Simulation summary

Within r2SCAN meta-GGA, the Y-Ga-Sn compound YGaSn [No. 156] is found to have a reflectance dip wavelength of 510 nm and a reflectance at the dip minimum of 49 %.
Within r2SCAN meta-GGA, the rhodium zinc boride Rh2ZnB2 [No. 139] is found to have a reflectance dip wavelength of 690 nm and a reflectance at the dip minimum of 41 %.
Within r2SCAN meta-GGA, LaMoPO [P4/nmm] is found to have a reflectance dip wavelength of 450 nm and a reflectance at the dip minimum of 37 %.
ZrNi4B4 [P42/nmc] was studied in r2SCAN meta-GGA, where its reflectance dip wavelength equals 740 nm and its reflectance at the dip minimum equals 52 %.
Within r2SCAN meta-GGA, the strontium silver nitride Sr4Ag2N [No. 139] is found to have a reflectance dip wavelength of 510 nm and a reflectance at the dip minimum of 26 %.
Within r²SCAN+rVV10, AsP2 [C2/m] is found to have a reflectance dip wavelength of 750 nm and a reflectance at the dip minimum of 30 %.
Within r2SCAN meta-GGA, the Ta-Ru-Au compound TaRuAu [No. 107] is found to have a reflectance dip wavelength of 740 nm and a reflectance at the dip minimum of 48 %.
Within r²SCAN+rVV10, Sr2GaSbAs [P21/m] is found to have a reflectance dip wavelength of 610 nm and a reflectance at the dip minimum of 27 %.